DFT results

Crystal & Symmetry & Functional & Result \\
\hline
Ag₂CuCl₆ & P2₁/c & r2SCAN+U+rVV10 & N_4d(E_F) of Ag in states/(eV·Ag atom) 0.076; N_3d(E_F) of Cu in states/(eV·Cu atom) 0.003; N_3p(E_F) of Cl in states/(eV·Cl atom) 0.052 \\
In₂GaVO₆ & R3 & r2SCAN+U & K/G 2.96; longitudinal speed of sound 6.46 km s⁻¹; transverse elastic wave velocity v_t 3.12 km s⁻¹; Debye sound velocity v_D 3.50 km s⁻¹; characteristic Debye temperature Θ 467 K; minimum phonon thermal conductivity 1.4 W/(m K) \\
MgBeSbH & P3m1 & DFT-r2SCAN & lowest zone-center optical phonon frequency (negative if imaginary) 65.05 cm-1 \\
SrLaAuSe₃ & P2₁/m & r2SCAN+rVV10 & ΔH_f -1.72 eV per atom \\